Simulation summary

We ran r²SCAN+DMFT at 600 K with no U on the anions, paramagnetic, at long wavelengths on monoclinic Mg3VO4 in P2/c and found that its long-wavelength index of refraction from dynamical mean-field theory is 1.82.